Simulation summary

1. Mg2SiTe4 (space group No. 121): PBEsol unit-cell volume 468.3 Å³, number of formula units Z 2
2. BAl3N2P2 (space group P3m1): r2SCAN+SOC unit-cell volume 114.0 Å³, number of atoms in the cell 8
3. copper(I) vanadate (space group No. 121): r2SCAN+U unit-cell volume 183.7 Å³, number of atoms in the cell 16
4. rhombohedral lanthanum aluminum oxide (space group No. 167): SevenNet-l3i5 (machine-learned potential) unit-cell volume (hexagonal axes) 334.4 Å³, number of formula units Z 6, volume per atom 11.15 Å³
5. LaCoGe (space group P4/nmm): LDA unit-cell volume (6 atoms) 115.3 Å³, volume per atom 19.21 Å³
6. WMoSe4 (space group P-6m2): GFN1-xTB (tight binding) unit-cell volume (6 atoms) 116.1 Å³, volume per atom 19.35 Å³
7. Re2Ta2W3 (space group No. 8): PET-OMAD-S (machine-learned potential) unit-cell volume 221.9 Å³, number of formula units Z 2, volume per atom 15.85 Å³
8. Li2MgO2 (space group No. 24): r2SCAN unit-cell volume (Z = 4) 198.4 Å³, volume per atom 9.920 Å³
9. Mo3N2Ti (space group No. 44): r2SCAN unit-cell volume (Z = 2) 142.5 Å³, volume per atom 11.88 Å³
10. ScCu4Be (space group R3m): r2SCAN unit-cell volume (hexagonal axes, Z = 3) 224.5 Å³, volume per atom 12.47 Å³
11. Cd2SSe3Zn2 (space group No. 156): PBEsol unit-cell volume (8 atoms) 195.2 Å³
12. CaLuNO4 (space group No. 35): HSE06 unit-cell volume (Z = 2) 202.3 Å³
13. Fe2Lu2O7 (space group No. 227): r2SCAN+U unit-cell volume (88 atoms) 974.2 Å³
14. IrLa6Sb2 (space group No. 189): r2SCAN+rVV10 unit-cell volume (9 atoms) 279.0 Å³, volume per atom 31.00 Å³
15. Hf3TiP4 (space group P-6m2): MACE-MPA-0 (machine-learned potential) unit-cell volume 276.2 Å³, number of formula units Z 2
16. silicon dioxide (space group No. 15): r2SCAN unit-cell volume (Z = 24) 1143 Å³